Calculations on SrScS2 (space group R-3m) with HSE12s yield a volume of the conventional unit cell (hexagonal axes) of 257.5 Å³ and a number of formula units Z of 3.

Calculations on Cd$_3$MgSe$_2$Te$_2$ (space group P3m1, no. 156) with PBEsol yield a cell volume of 246.8 Å³, a number of atoms in the cell of 8 and a volume per atom of 30.85 Å³.

Calculations on LaMgPtAu (space group R3m, no. 160) with r2SCAN yield a unit cell volume (hexagonal axes) of 269.0 Å³ and a number of atoms in the cell of 12.

With PBEsol, we obtain for Mg$_3$PtPd$_2$Ga$_3$ (space group P$\bar{6}$2m, no. 189) a cell volume V (Z = 1) of 149.8 Å³.

Calculations on YC (space group Pccn, no. 56) with r2SCAN+rVV10 yield a cell volume V (80 atoms) of 1359 Å³ and a volume per atom of 16.99 Å³.

With r2SCAN+rVV10, we obtain for HfZr2Si2 (space group P4/mbm) a unit-cell volume of 183.5 Å³ and a number of formula units Z of 2.

Calculations on MoCrAs$_3$P (space group Cm, no. 8) with r2SCAN+rVV10 yield a unit cell volume (Z = 2) of 183.2 Å³ and a volume per atom of 15.26 Å³.

With PBEsol, we obtain for RhNiCu$_3$Al$_5$ (space group P4mm, no. 99) a unit cell volume (10 atoms) of 127.1 Å³ and a volume per atom of 12.71 Å³.

Calculations on Ni$_2$AuAgPb$_4$ (space group P2/m, no. 10) with r2SCAN yield a unit cell volume (8 atoms) of 173.9 Å³.

With r2SCAN+rVV10, we obtain for Y5AlBi2 (space group Pnma) a cell volume V of 917.4 Å³, a number of formula units Z of 4 and a volume per atom of 28.67 Å³.

With optB86b-vdW, we obtain for Ba2ZnV2O8 (space group P21/c) a conventional cell volume of 785.2 Å³, a number of formula units Z of 4 and a volume per atom of 15.10 Å³.

With r2SCAN+rVV10, we obtain for AgHg2InTe4 (space group I-4) a volume of the conventional unit cell (Z = 2) of 545.1 Å³.

With MS0, we obtain for Na$_3$Sr$_3$AsSb$_2$ (space group P$\bar{6}$2m, no. 189) a volume of the conventional unit cell (Z = 1) of 275.8 Å³.

With EAM (force field), we obtain for Ni$_6$Co$_3$Cu$_2$Al (space group Immm, no. 71) a unit cell volume of 274.8 Å³ and a number of formula units Z of 2.

Calculations on SrZn$_2$O$_3$ (space group Immm, no. 71) with HSE06 yield a volume of the conventional unit cell (Z = 2) of 148.3 Å³.

Calculations on CaLaIn$_2$ (space group I4/mmm, no. 139) with r2SCAN yield a conventional cell volume (16 atoms) of 473.1 Å³.

With MACE-MPA-0 (machine-learned potential), we obtain for RhCoNi2Ag2 (space group Cm) a volume of the conventional unit cell of 167.4 Å³, a number of formula units Z of 2 and a volume per atom of 13.95 Å³.

With PET-OMat-S (machine-learned potential), we obtain for TaMo5 (space group Cmmm) a cell volume (12 atoms) of 193.7 Å³ and a volume per atom of 16.14 Å³.

With B1WC, we obtain for SrTa2O6 (space group P-31m) a volume of the conventional unit cell (9 atoms) of 128.1 Å³.

With optB88-vdW, we obtain for YCuS$_2$ (space group P$\bar{4}$2$_1$m, no. 113) a cell volume V of 164.7 Å³ and a number of formula units Z of 2.

Calculations on C$_{18}$H$_{28}$CuN$_6$O$_{10}$ (space group P$\bar{1}$, no. 2) with r2SCAN+rVV10 yield a unit cell volume of 556.3 Å³ and a number of formula units Z of 1.

With r2SCAN, we obtain for Au$_2$GeMoO$_6$ (space group C2/m, no. 12) a cell volume (40 atoms) of 622.0 Å³.

Calculations on C$_{26}$H$_{22}$O$_{10}$ (space group P$\bar{1}$, no. 2) with r2SCAN+rVV10 yield a conventional cell volume of 555.6 Å³ and a number of atoms in the cell of 58.

Calculations on Cd$_4$Sb$_2$Te (space group I4/mmm, no. 139) with HSE06 yield a unit cell volume (14 atoms) of 460.3 Å³.

Calculations on WTiV2O8 (space group P2/m) with PET-OMat-S (machine-learned potential) yield a conventional cell volume of 132.9 Å³ and a number of formula units Z of 1.

Calculations on ZrWN$_2$ (space group P$\bar{3}$m1, no. 164) with PET-OMat-S (machine-learned potential) yield a unit cell volume (4 atoms) of 44.72 Å³ and a volume per atom of 11.18 Å³.

Calculations on TaVNb$_2$O$_{10}$ (space group P1, no. 1) with PET-MAD-S 1.6+D3(BJ) (machine-learned potential) yield a cell volume of 186.8 Å³ and a number of atoms in the cell of 14.

With SevenNet-0 (machine-learned potential), we obtain for Ta$_6$WC$_7$ (space group C2/m, no. 12) a conventional cell volume (Z = 2) of 312.1 Å³.

With CHGNet 0.3.0 (machine-learned potential), we obtain for tetragonal SrC$_2$ a unit cell volume of 115.4 Å³, a number of atoms in the cell of 6 and a volume per atom of 19.24 Å³.

Calculations on Y$_3$TiN (space group Pm$\bar{3}$m, no. 221) with PET-OMat-S (machine-learned potential) yield a conventional cell volume (Z = 1) of 112.6 Å³.

With r2SCAN, we obtain for Li$_4$Sn$_2$Se$_3$STe$_2$ (space group P1, no. 1) a cell volume V of 328.2 Å³ and a number of atoms in the cell of 12.

Calculations on TiTaRuCu (space group F$\bar{4}$3m, no. 216) with PBE yield a conventional cell volume of 243.7 Å³ and a number of formula units Z of 4.